DFT results

With LAK, we obtain for Heusler Rh2MnSn a net magnetic moment of 5.09 μB/formula unit.

With HSE06, we obtain for FeNbO4 in Cmmm (remark: not the ground state) a net magnetic moment of 5.00 μB/formula unit.

With PBE, we obtain for hexagonal Li2MnCr3O8 in P63mc (remark: another spin order may be lower) a net magnetic moment of 11.00 μB/formula unit.

Calculations on hexagonal LaNb3W3MoS14 in P-6 with r²SCAN+rVV10 yield a net magnetic moment of 0.00 μB/formula unit.

With r²SCAN+rVV10, we obtain for tetragonal ZnI2 (zinc(II) iodide) in I-42d a net magnetic moment of 0.00 μB/formula unit.

With r2SCAN, we obtain for cubic V3Cr3Ge2 in Ia-3d a net magnetic moment of 0.70 μB/formula unit.

Calculations on monoclinic In2MnNiO6 in P21/c with r²SCAN+rVV10 yield a net magnetic moment of 5.0 μB/formula unit.

Calculations on monoclinic GaAl2N3 in Cm with HSE06 yield a net magnetic moment of 0.00 μB/formula unit.

With r²SCAN+rVV10, we obtain for hexagonal BaSrNH in P63mc a net magnetic moment of 0.00 μB/formula unit.

With r2SCAN, we obtain for PdPt3Ag2 in P-3m1 a net magnetic moment of 0.62 μB/formula unit.

Calculations on monoclinic NpSi2 (neptunium disilicide) in C2/c with N12 yield a net magnetic moment of 0.00 μB/formula unit.

With r2SCAN, we obtain for orthorhombic CsTl3F4 in Cmm2 a net magnetic moment of 0.00 μB/formula unit.

Calculations on NiAsO2 in P1 with r²SCAN+U yield a net magnetic moment of 0.00 μB/formula unit.

With r²SCAN+rVV10, we obtain for tetragonal Nb5GeSb2 in I4/mcm a net magnetic moment of 0.00 μB/formula unit.

With r²SCAN+U, we obtain for triclinic GdFe15InSi15O48 in P1 (remark: the magnetic order is undecided) a net magnetic moment of 19.00 μB/formula unit.

With PBEsol, we obtain for orthorhombic CoNiInSb in Pmma (remark: another spin order may be lower) a net magnetic moment of 0.68 μB/formula unit.

With r²SCAN+rVV10, we obtain for CsPrGaPS2 in Cmcm (remark: 4f moments left out) a net magnetic moment of 0.00 μB/formula unit.

With r²SCAN+rVV10, we obtain for trigonal YBiUO6 in P3m1 a net magnetic moment of 0.00 μB/formula unit.

Calculations on orthorhombic WCuSi in Ibam with r2SCAN yield a net magnetic moment of 0.00 μB/formula unit.

With r2SCAN, we obtain for orthorhombic Cd3ZnO4 in Pmn21 a net magnetic moment of 0.00 μB/formula unit.

Calculations on cubic Zn4TeSe3 in P-43m with r2SCAN yield a net magnetic moment of 0.00 μB/formula unit.

Calculations on trigonal SrRuAlO6 in P312 with PBEsol (remark: other calculations of this phase find no net moment) yield a net magnetic moment of 0.87 μB/formula unit.

Calculations on Sr4CoNbO8 in Cmmm with r²SCAN+rVV10 yield a net magnetic moment of 0.00 μB/formula unit.

Calculations on hexagonal Cs2SrPb(CO3)TeF2 in P-6m2 with r2SCAN yield a net magnetic moment of 0.00 μB/formula unit.

Calculations on hexagonal Th3Be2Si3H in P-62m with r2SCAN yield a net magnetic moment of 0.00 μB/formula unit.

With r2SCAN, we obtain for orthorhombic K2SrIn7 in Cmcm a net magnetic moment of 0.00 μB/formula unit.

Calculations on orthorhombic Ta3CoB4 in Pnma with r2SCAN yield a net magnetic moment of 0.00 μB/formula unit.

Calculations on tetragonal Ba2Ta5O9 in P4/mmm with r2SCAN yield a net magnetic moment of 0.00 μB/formula unit.

With r2SCAN, we obtain for orthorhombic BiCu3S3 in P212121 a net magnetic moment of 0.00 μB/formula unit.

Calculations on SrMn2C2 in I4/mmm with optB88-vdW (remark: doubtful: it relaxed to a cell whose proportions differ from the given one's by over 8%; other calculations of this phase find no net moment) yield a net magnetic moment of 1.81 μB/formula unit.

Calculations on rhombohedral Rb5TeCl3 in R3m with r²SCAN+rVV10 yield a net magnetic moment of 0.00 μB/formula unit.

With r2SCAN, we obtain for tetragonal KLa2Sc2Ru2As2O5 in I4/mmm a net magnetic moment of 0.00 μB/formula unit.